| Formula | Symmetry | System | Functional | Remark | Result |
|---|---|---|---|---|---|
| MgCd7O8 | P3m1 | interstitial Cd | HSE06 | further charges may be stable | transition level above valence band (+2/+1) 1.38 eV; transition level below conduction band (+2/+1) 0.08 eV; transition level above valence band (+1/0) 1.44 eV; transition level below conduction band (+1/0) 0.02 eV |
| TmOI | P4/nmm | interstitial Tm | DD-RSH-CAM | 4f levels left out | transition level above valence band (0/-1) 4.26 eV; transition level below conduction band (0/-1) 0.72 eV |
| cubic SnS2 | Fd-3m | H interstitial | HSE06 | - | transition level above valence band (+1/0) 2.03 eV; transition level below conduction band (+1/0) 0.04 eV |
| orthorhombic Al2Mo3O12 | - | Mo-site Nb, 8d site (0.15, 0.1, 0.38) | r2SCAN with HSE06 band edges | - | transition level above valence band (0/-1) 1.86 eV; transition level below conduction band (0/-1) 3.42 eV |